| crystal | symmetry | case | observed | method | bulk modulus [GPa] |
|---|---|---|---|---|---|
| Zn2K3F7 | I4/mmm, tetragonal | - | - | r2SCAN | 63 |
| Fe4Mn2BaO11 | P63/mmc, hexagonal | - | - | r2SCAN+U | 194 |
| FeCu3Na4O8 | C2/m, monoclinic | - | - | r2SCAN+U | 83 |
| Ag3ScAs2O8 | C2/m, monoclinic | - | - | r2SCAN | 99 |
| ordered Hg0.5Zn0.5S | I-42d, tetragonal | - | - | r2SCAN | 68 |
| Zn6Mg5 | Cmmm, orthorhombic | - | - | r2SCAN | 60 |
| ZrVO4 | C2/m | - | - | r2SCAN+U | 144 |
| ZnSrF4 | P21/c, monoclinic | - | - | r2SCAN | 77 |
| Sc6SbAs3S2 | C2/m, monoclinic | - | - | r2SCAN | 89 |
| RbEr(SeO3)Cl2 | P21/c | - | - | r2SCAN | 30 |
| K2LiAlH6 | Fm-3m | - | - | r2SCAN | 32 |
| Mn2FeO5 | Cmcm | - | - | r2SCAN+U | 167 |
| W3MnLi2O12 | P2/c, monoclinic | - | - | r2SCAN+U | 116 |
| ordered Sn0.125Ge0.625Si0.25 | I-4, tetragonal | - | - | r2SCAN | 73 |
| fluorite-type SrCl2 | Fm-3m, cubic | - | bulk modulus 32.83 GPa (fluorite, 300 K, isothermal, from single-crystal constants, pulse ultrasonic elastic constants) | vdW-DF-cx | 37 |
| IrHoSi | Pnma, orthorhombic | - | - | r2SCAN | 159 |
| Sr2Ag2Zn3 | C2/m | - | - | r2SCAN | 38 |
| SnHg4Se5 | I4/mmm, tetragonal | - | - | MACE-MPA-0 (machine-learned potential) | 50 |
| W5Rh | P4/mmm | on the lattice of Cr5Rh | - | r2SCAN | 585 |
| Zn3Cd3SeSTe4 | P1, triclinic | (2,2) superlattice | - | PET-MAD-S 1.6 (machine-learned potential) | 46 |
| Nb10Ba9O30 | P-1, triclinic | - | - | r2SCAN | 188 |
| beta-Cd3TeO6 | - | - | - | r2SCAN | 126 |
| MgN2H6Cl2 | Imma, orthorhombic | - | - | r2SCAN+rVV10 | 25 |
| ZnY4SeS2 | P2/m, monoclinic | - | - | r2SCAN | 78 |
| Cu3TmBa2O7 | Pmmm, orthorhombic | - | - | r2SCAN | 127 |
| titanite-type CaSi2O5 | C2/c | - | bulk modulus 178.2 GPa (titanite structure, A2/a, isothermal, high-pressure phase, K' fixed at 4, high-pressure X-ray diffraction) | revPBE, Reuss's bound, as under hydrostatic pressure | 147 |
| GaAgPt2 | P4/mmm, tetragonal | - | - | PET-OMAD-S (machine-learned potential) | 178 |
| Fe2V5 | C2/m, monoclinic | - | - | r2SCAN | 133 |
| SrMg2Ge2 | I4/mmm | - | - | r2SCAN | 51 |
| AlTeI | Pnma, orthorhombic | - | - | r2SCAN+rVV10 | 18 |
| Ir2NiSc3 | P-3m1, trigonal | - | - | r2SCAN | 154 |
| GaY2LaN | P4/mmm, tetragonal | - | - | r2SCAN | 85 |